With DFT-r2SCAN, we obtain for KLuCuS3 (Cmcm, #63) a net magnetic moment of 0.00 μB per atom. With DFT-HSE06, we obtain for In on Ga's site next to interstitial Ga in β-Ga2O3 (C2/m) a transition level above valence band (+3/+1) of 3.54 eV and a transition level below conduction band (+3/+1) of 0.65 eV. With DFT-r2SCAN, we obtain for plutonium dodecaboride (Fm-3m, #225) a net magnetic moment of 0.34 μB per atom. With DFT-r2SCAN, we obtain for KSeF6 (R-3m, #166) a nearest neighbours (Se–F) of 1.83 Å and a nearest neighbours (K–F) of 2.87 Å. Calculations on VIrGe(100) (F-43m, #216) (top layer Ir, then VGe, from the bulk band edges) with DFT-HSE06 yield a surface ionization energy of 5.32 eV. With PET-MAD-S 1.6+D3(BJ) (machine-learned potential), we obtain for In2AlSb3 (P3m1) a lowest optical phonon at the zone centre (negative if imaginary) of 24.04 cm⁻¹. Calculations on TlLi2BiCl6 (R-3, #148) (at 1 GPa) with DFT-HSE06 yield a mean electron effective mass of 0.74 electron masses. With DFT-r2SCAN, we obtain for Ag2Zr(SeO3)2F2 (Cmce, #64) an electrons per atom (filled shells, Ag 4d) of 9.9, a band centre from the valence band top (filled shells, Ag 4d) of -1.59 eV, an electrons per atom (filled shells, Zr 4d) of 1.6, a band centre from the valence band top (filled shells, Zr 4d) of -5.24 eV, an electrons per atom (filled shells, Se 4p) of 2.1 and a band centre from the valence band top (filled shells, Se 4p) of -5.75 eV.